Pb6SSe3Te2 (No. 6)
functional: PET-OMat-S (machine-learned potential)
volume of the conventional unit cell: 375.2 Å³
number of atoms in the cell: 12
volume per atom: 31.26 Å³

LuHfGe4 (Pm)
functional: r²SCAN
cell volume: 112.9 Å³
number of formula units Z: 1
volume per atom: 18.82 Å³